First-principles data

## Zn2VO4 (Imma)
a learned potential, Reuss's bound at 300 K, on a structure that the potential relaxed and DFT didn't results
Reuss bulk modulus at 300 K from a machine-learning interatomic potential: 175.4 GPa